Q: What does PET-MAD-S 1.6 (machine-learned potential) give for In2AsSb (P3m1)?
A: The unit cell volume is 126.3 Å³ and the number of formula units Z is 1.

Q: What does GGA-PBE give for PbSb (I-4m2)?
A: The unit cell volume is 126.7 Å³ and the number of formula units Z is 2.

Task: estimate the r²SCAN result for Zr2Si2TeSe (P4mm).
Answer: unit cell volume (6 atoms) 126.8 Å³ and volume per atom 21.13 Å³

Q: What does GGA-PBEsol give for cubic MgHfPtZn (F-43m)?
A: The unit cell volume is 266.2 Å³, the number of atoms in the cell is 16 and the volume per atom is 16.64 Å³.

Q: What does MACE-MPA-0 (machine-learned potential) give for Ti3N2O (C2/m)?
A: The unit cell volume is 234.9 Å³ and the number of formula units Z is 4.

Task: estimate the PET-MAD-S 1.6 (machine-learned potential) result for tetragonal Sc2Ti2Ge2N (I4/mmm).
Answer: unit cell volume 230.6 Å³ and number of formula units Z 2

Q: What does r²SCAN give for ZrPdSb (P63mc)?
A: The unit cell volume is 120.5 Å³, the number of atoms in the cell is 6 and the volume per atom is 20.09 Å³.

Q: What does GGA-PBE give for TmPtAl (Pnma)?
A: The unit cell volume (12 atoms) is 231.5 Å³ and the volume per atom is 19.29 Å³.

Q: What does MACE-MPA-0 (machine-learned potential) give for trigonal ScAl4BN6 (P3m1)?
A: The unit cell volume is 126.2 Å³ and the number of atoms in the cell is 12.

Task: estimate the LDA result for LaZn3Al (I4mm).
Answer: unit cell volume 186.1 Å³ and number of atoms in the cell 10

Q: What does r²SCAN+rVV10 give for orthorhombic Sr2GeSe4 (Ama2)?
A: The unit cell volume is 804.4 Å³ and the number of formula units Z is 4.

Task: estimate the rev-vdW-DF2 result for zinc-blende AlAs (F-43m).
Answer: unit cell volume (Z = 4) 187.8 Å³

Task: estimate the LDA result for rhombohedral Nb2CSi (R-3m).
Answer: unit cell volume (hexagonal axes) 165.0 Å³, number of formula units Z 3 and volume per atom 13.75 Å³

Task: estimate the r²SCAN result for trigonal TlGeSbI6 (P312).
Answer: unit cell volume (Z = 1) 393.7 Å³

Task: estimate the r²SCAN result for rhombohedral Ti3RuCN3 (R3m).
Answer: unit cell volume (hexagonal axes) 237.5 Å³ and number of formula units Z 3

Q: What does r²SCAN+D3(BJ) give for Sb6Se6Te2S (Cm)?
A: The unit cell volume (30 atoms) is 844.1 Å³.